First-principles data

- orthorhombic Ca2Ag5Zn4 [Immm]: r2SCAN meta-GGA reflectance at a wavelength of 450 nm 69 %, reflectance at a wavelength of 550 nm 76 %, reflectance at a wavelength of 633 nm 76 %, reflectance at a wavelength of 650 nm 76 %
- tetragonal Pd5ZnSe [P4/mmm]: r2SCAN meta-GGA reflectance at a wavelength of 450 nm 59 %, reflectance at a wavelength of 550 nm 62 %, reflectance at a wavelength of 633 nm 65 %, reflectance at a wavelength of 650 nm 66 %